Compound; Symmetry; Functional; Result
Ga2GeO5; C2/c; DFT (PBEsol); "unit cell volume (Z = 8) 715.9 Å³; volume per atom 11.19 Å³"
Sr6TiMnSn2O14; Amm2; r2SCAN meta-GGA; "unit cell volume (Z = 2) 641.3 Å³; volume per atom 13.36 Å³"
In3PAsSb; P3m1; SevenNet-0 (machine-learned potential); cell volume (Z = 1) 184.1 Å³
La3Ni2N3P2; I4/mmm; r2SCAN meta-GGA; "cell volume V 309.5 Å³; number of formula units Z 2"
Na2InSbIBr5; P1; DFT (PBEsol); cell volume V (Z = 1) 337.8 Å³
epsilon-Fe2N-type divanadium carbide; -; r2SCAN meta-GGA; "volume of the conventional unit cell 97.20 Å³; number of atoms in the cell 9"
In3P2As; I-4m2; GFN1-xTB (tight binding); "volume of the conventional unit cell 324.6 Å³; number of formula units Z 2"
NaAlO2 (sodium aluminate); I-42d; r2SCAN meta-GGA; "cell volume V 193.9 Å³; number of formula units Z 4"
SrCO3 (strontium carbonate); Pnma; DFT (PBE); "unit cell volume 298.5 Å³; number of atoms in the cell 20; volume per atom 14.92 Å³"
Re2Mo2S3Te5; Pm; PBE+D3(BJ); "cell volume 263.1 Å³; number of atoms in the cell 12"
Si4Ge3C; P3m1; DFT (PBE); "conventional cell volume 151.1 Å³; number of atoms in the cell 8"
Rb3BiO4; Pmn21; r2SCAN+rVV10; "unit cell volume 364.5 Å³; number of atoms in the cell 16"
LaPt2Ge2; P4/nmm; PET-OMat-S (machine-learned potential); "conventional cell volume 198.3 Å³; number of atoms in the cell 10; volume per atom 19.83 Å³"
Pd3TeS3Se2; Cm; HSE06+D3(BJ); "cell volume (Z = 2) 321.3 Å³; volume per atom 17.85 Å³"
Li2InAlTe4; I-4; DFT (PBEsol); cell volume V (16 atoms) 494.5 Å³
LaIrGe3; I4mm; r2SCAN+rVV10; "conventional cell volume 197.7 Å³; number of atoms in the cell 10"